Calculated properties

## MgHg2Zn2S5 (magnesium mercury zinc sulfide) (I-4m2, No. 119)
hybrid DFT (HSE06) results
mass density: 5.221 g/cc
average nearest-neighbour interatomic distance: 2.432 Å
lattice parameter along the a axis: 3.994 Å
lattice parameter c: 28.58 Å
mean bond length between the S site and its 4 nearest neighbours: 2.458 Å

## Sc3ZrO (scandium zirconium oxide) (R3m, No. 160)
DFT (r2SCAN) results
mass density: 4.24 g/cc
decomposition energy ΔE_d (compound minus competing phases): 71 meV/atom
cohesive energy: 5.34 eV per atom
density of states at the Fermi level: 0.79 per eV per atom

## B3 lithium chloride
r2SCAN+rVV10 results
mass density: 1.75 g/cc
decomposition energy ΔE_d (compound minus competing phases): 23 meV/atom
cohesive energy: 3.57 eV per atom
lab value: LiCl (Fm-3m): cohesive energy = 689.66 kJ/mol (298.15 K, atomisation enthalpy at 298 K); LiCl (cubic, Fm-3m): density = 2.07 g/cm³ (298 K)

## Si–Sc–O glass (24.9 at.% Si, 10.2 at.% Sc and 65 at.% O)
a learned potential results
ρ: 2.563 g/cc
atom density: 70.325 atoms/nm³
average coordination number of the cations: 4.412

## Mo(O2)F5 (Immm)
r2SCAN+rVV10 results
mass density: 3.07 g/cc

## Sc-Ru-Fe compound Sc3Ru2Fe (Cmmm, No. 65)
DFT-PBEsol results
mass density: 6.910 g/cc
average nearest-neighbour interatomic distance: 2.719 Å
lattice parameter along the a axis: 4.449 Å
unit-cell parameter b: 13.39 Å
lattice parameter c: 3.169 Å
mean Fe–neighbor distance (8 nearest neighbors): 2.744 Å

## Si–B–Al–O glass (21.4 at.% Si, 9.3 at.% B, 5 at.% Al and 64.3 at.% O)
r2SCAN+rVV10 results
remark: a learned potential made the glass
ρ: 2.17 g/cc

## Au4S (gold sulfide) (P-1, No. 2)
r2SCAN+rVV10 results
mass density: 14.21 g/cc
decomposition energy ΔE_d (compound minus competing phases): 37 meV/atom
cohesive energy: 3.66 eV per atom
density of states at the Fermi level: 0.19 per eV per atom

## CaY2Te4 (calcium yttrium telluride) (P2/m, No. 10)
r2SCAN+rVV10 results
mass density: 5.05 g/cc
decomposition energy ΔE_d (compound minus competing phases): 13 meV/atom
cohesive energy: 4.73 eV per atom

## FeTaB glass (atomic ratio Fe:Ta:B = 68:16:16)
DFT (r2SCAN) results
remark: a learned potential made the glass
ρ: 9.680 g/cc
mean coordination number ⟨r⟩: 12.23
average bond length: 2.560 Å
formation energy per atom: 0.045 eV per atom

## CsPdTe (Pnma)
DFT (r2SCAN) results
mass density: 5.50 g/cc
cohesive energy: 3.17 eV per atom
density of states at the Fermi level: 0.263 per eV per atom

## Ti-Co compound Ti16Co13 (I-43m, No. 217)
DFT (r2SCAN) results
mass density: 6.47 g/cc
decomposition energy ΔE_d (compound minus competing phases): 215 meV/atom
cohesive energy: 4.85 eV per atom
density of states at the Fermi level: 0.90 per eV per atom